Simulation summary

| Compound | Space group | Method | Result |
|---|---|---|---|
| Pt2BiSb | P-6m2 | r2SCAN+rVV10 | total spin moment 0.00 μB/formula unit |
| HLiNb₂O₃Ta | P4/mmm, No. 123 | r2SCAN | net magnetic moment 0.00 μB per formula unit |
| CaBe2Ge2 | P4/nmm | r2SCAN | total spin moment 0.00 μB/formula unit |
| silver(III) fluoride (AgF₃) | C2/c, No. 15 | r2SCAN | total magnetic moment 0.00 μB per formula unit |